Simulation summary

BaSrCaFeO6 (space group P4/nmm) by r2SCAN -> cell volume V (20 atoms) 269.0 Å³, volume per atom 13.45 Å³
LuTaO4 (space group C2/m, #12) by r2SCAN -> cell volume V 353.5 Å³, number of atoms in the cell 24, volume per atom 14.73 Å³
ScCoGe (space group Pnma, #62) by r2SCAN -> volume of the conventional unit cell (12 atoms) 184.7 Å³
MgZn2HgS4 (space group I-4) by PET-MAD-S 1.6+D3(BJ) (machine-learned potential) -> unit cell volume 343.5 Å³, number of formula units Z 2
Sr2ZnH6 (space group P-3m1, #164) by r2SCAN -> unit cell volume (9 atoms) 102.6 Å³, volume per atom 11.40 Å³
LaPdSn2Si (space group I4mm, #107) by LDA -> cell volume V 218.0 Å³, number of formula units Z 2, volume per atom 21.80 Å³
In3Ga3N2As4 (space group P3m1, #156) by BLYP -> unit cell volume (12 atoms) 282.5 Å³
K6Ti2O7 (space group P21/c, #14) by r2SCAN+rVV10 -> unit cell volume (30 atoms) 560.7 Å³, volume per atom 18.69 Å³
LiInO2 (space group Fd-3m) by r2SCAN -> unit cell volume 705.3 Å³, number of atoms in the cell 64
L12 ScAl3 by LDA -> conventional cell volume 65.41 Å³, number of formula units Z 1
Mg2ZrRh (space group P4mm, #99) by PBEsol -> unit cell volume (Z = 1) 76.59 Å³
Mg3Be7H20 (space group P21, #4) by r2SCANh -> unit cell volume (60 atoms) 513.0 Å³
MgGeO3 (space group P4mm, #99) by PBE+D3(BJ) -> unit-cell volume 57.01 Å³, number of atoms in the cell 5
NiBiNO (space group P4/nmm) by N12 -> unit cell volume (8 atoms) 104.3 Å³
YCo2Sn (space group Fm-3m, #225) by MACE-MPA-0 (machine-learned potential) -> unit cell volume 268.5 Å³, number of atoms in the cell 16
LaAgGa (space group P63/mmc, #194) by PBEsol -> cell volume 136.7 Å³, number of atoms in the cell 6, volume per atom 22.79 Å³
CsSrPSeS3 (space group Pnma, #62) by r2SCAN+rVV10 -> unit-cell volume 806.1 Å³, number of atoms in the cell 28
Ga4Se3S (space group P3m1, #156) by r2SCAN+D3(BJ) -> volume of the unit cell 190.6 Å³, number of formula units Z 1, volume per atom 23.82 Å³
Sn2H3Br (space group Cmcm, #63) by rVV10 -> cell volume (24 atoms) 453.2 Å³
HfPdTe4 (space group P-3m1) by PBEsol -> unit cell volume 160.0 Å³, number of atoms in the cell 6
PbSnBi2 (space group R3m) by LDA -> volume of the unit cell (hexagonal axes, Z = 3) 375.1 Å³
KNaLi2Be4P4 (space group C2/m) by r2SCAN -> volume of the unit cell 395.8 Å³, number of atoms in the cell 24
Ti5WSb2 (space group P-4m2, #115) by HSE06 -> unit-cell volume 136.5 Å³, number of atoms in the cell 8, volume per atom 17.07 Å³
CdHg3Sn4Se4 (space group P3m1, #156) by MACE-MPA-0 (machine-learned potential) (remark: doubtful: it relaxed to a cell whose proportions differ from the given one's by over 8%) -> unit-cell volume 359.5 Å³, number of formula units Z 1, volume per atom 29.96 Å³